At the r2SCAN meta-GGA level, La3Al4 (Immm, #71) shows a conventional cell volume (Z = 2) of 394.7 Å³ and a volume per atom of 28.19 Å³. At the HSE06 hybrid DFT level, MgNiZrTi3O10 (P2/m, #10) shows a conventional cell volume (Z = 2) of 376.6 Å³. At the PET-OMat-S (machine-learned potential) level, Y3Sc2AlN6 (P3m1, #156) shows a unit-cell volume of 151.1 Å³ and a number of atoms in the cell of 12. According to DFT (PBEsol), Hf2WSiO8 (Pm, #6) has a unit cell volume of 131.2 Å³ and a number of formula units Z of 1. At the MACE-MPA-0 (machine-learned potential) level, Sr3CaO4 (Cmmm, #65) shows a conventional cell volume of 267.5 Å³, a number of formula units Z of 2 and a volume per atom of 16.72 Å³. At the PET-MAD-S 1.6 (machine-learned potential) level, ordered GaP0.5As0.5 (Cm, #8) shows a cell volume V of 516.0 Å³ and a number of atoms in the cell of 24. According to PET-OMat-S (machine-learned potential), BaMgSe2 (Cmcm, #63) has a unit cell volume (Z = 4) of 486.9 Å³ and a volume per atom of 30.43 Å³. According to r2SCAN meta-GGA, FeGa2Al6 (P4/nbm, #125) has a unit-cell volume (18 atoms) of 297.7 Å³. According to r2SCAN meta-GGA, Sr2Al2Si3 (C2/m, #12) has a volume of the conventional unit cell (Z = 4) of 686.6 Å³ and a volume per atom of 24.52 Å³. At the DFT (PBEsol) level, Sr3ZrTi2O9 (P4/mmm, #123) shows a cell volume of 189.7 Å³ and a number of atoms in the cell of 15. According to r2SCAN meta-GGA, Rb3Sn4 (Immm, #71) has a cell volume of 601.2 Å³ and a number of formula units Z of 2. At the DFT (PBEsol) level, cubic LiRhO2 shows a unit cell volume of 605.8 Å³ and a number of atoms in the cell of 64.